When KI<sub>2</sub>Cl (#10) is calculated with r²SCAN+rVV10, the volume of the conventional unit cell (4 atoms) is 159.6 Å³.
We ran r2SCAN meta-GGA on Ac<sub>5</sub>Si<sub>3</sub> (#140) and found that its volume of the unit cell is 1036 Å³ and its number of atoms in the cell is 32.
We ran r2SCAN meta-GGA on Ba<sub>2</sub>PdZn<sub>2</sub> (#12) and found that its conventional cell volume (Z = 4) is 604.6 Å³.
When Hg<sub>3</sub>STe<sub>2</sub> (#156) is calculated with HSE06 hybrid DFT, the conventional cell volume is 386.7 Å³ and the number of atoms in the cell is 12.
When In<sub>2</sub>CO (#166) is calculated with r2SCAN meta-GGA, the unit cell volume (hexagonal axes, 24 atoms) is 354.5 Å³ and the volume per atom is 14.77 Å³.
When LaYCN<sub>2</sub>O<sub>2</sub> (#156) is calculated with SevenNet-0 (machine-learned potential), the volume of the unit cell is 108.8 Å³ and the number of atoms in the cell is 7.
We ran rVV10 on Mg<sub>4</sub>IrCuSn<sub>2</sub> (#187) and found that its conventional cell volume (Z = 1) is 160.1 Å³.
We ran r²SCAN+rVV10 on Al2TeSe (R3m) and found that its volume of the unit cell (hexagonal axes) is 337.2 Å³ and its number of formula units Z is 3.
We ran MACE-MPA-0 (machine-learned potential) on Zr4Ti3N7 (C2/m) and found that its cell volume is 312.5 Å³ and its number of formula units Z is 2.
When TiSi (#65) is calculated with optB88-vdW, the unit cell volume (4 atoms) is 58.85 Å³ and the volume per atom is 14.71 Å³.
When CaMgIn<sub>4</sub>O<sub>8</sub> (#6) is calculated with r2SCAN meta-GGA, the unit cell volume (14 atoms) is 194.4 Å³ and the volume per atom is 13.88 Å³.
We ran GGA-PBEsol on ordered In<sub>0.5</sub>Ga<sub>0.5</sub>As (#156) and found that its unit cell volume (4 atoms) is 101.8 Å³ and its volume per atom is 25.44 Å³.
When Nb<sub>4</sub>AlC<sub>3</sub> MAX phase is calculated with GGA-PBEsol, the cell volume V (16 atoms) is 203.5 Å³.
When orthorhombic KClO<sub>4</sub> is calculated with r²SCAN+D3, the unit cell volume is 348.5 Å³ and the number of formula units Z is 4.
When Ba2BiMgO6 (Fm-3m) is calculated with r2SCAN meta-GGA, the conventional cell volume is 581.2 Å³ and the number of formula units Z is 4.
When MoPd<sub>4</sub> (#139) is calculated with GGA-PBEsol, the unit cell volume (10 atoms) is 146.1 Å³.
When Sr<sub>2</sub>CuGaO<sub>3</sub>S (#129) is calculated with GGA-PBEsol, the unit-cell volume (Z = 2) is 230.7 Å³.
When Bi8Te9 (R-3m) is calculated with rVV10, the conventional cell volume (hexagonal axes) is 1849 Å³, the number of atoms in the cell is 51 and the volume per atom is 36.26 Å³.
We ran HSE06 hybrid DFT on CaSiO3 (Imma) and found that its unit cell volume is 181.6 Å³ and its number of formula units Z is 4.
When WAsO<sub>4</sub> (#38) is calculated with HSE12s, the unit cell volume (Z = 2) is 184.5 Å³ and the volume per atom is 15.37 Å³.
When TiMnRh<sub>2</sub> (#123) is calculated with GGA-PBEsol (remark: not the ground state), the volume of the conventional unit cell (4 atoms) is 55.17 Å³ and the volume per atom is 13.79 Å³.
We ran r2SCAN meta-GGA on Ni<sub>5</sub>Ta<sub>4</sub>O<sub>15</sub> (#148) and found that its unit cell volume (hexagonal axes, 144 atoms) is 1584 Å³.
We ran GGA-PBE on MoCr<sub>2</sub>Sn<sub>6</sub> (#21) (remark: not the ground state) and found that its cell volume V (18 atoms) is 371.7 Å³.
We ran r2SCAN meta-GGA on Sb<sub>4</sub>N<sub>6</sub>Se (#58) and found that its unit cell volume (Z = 2) is 466.0 Å³.